CoFe₃ in P4/nmm / DFT-r2SCAN / elastic tensor component C11: 262 GPa / elastic tensor component C12: 157 GPa / elastic tensor component C13: 148 GPa / elastic tensor component C33: 260 GPa / elastic tensor component C44: 120 GPa / elastic tensor component C66: 121 GPa
Hf₈N₅ in P-4m2, neutral V(N) / DFT-r2SCAN / vacancy-induced change in total magnetic moment: 0.00 μ_B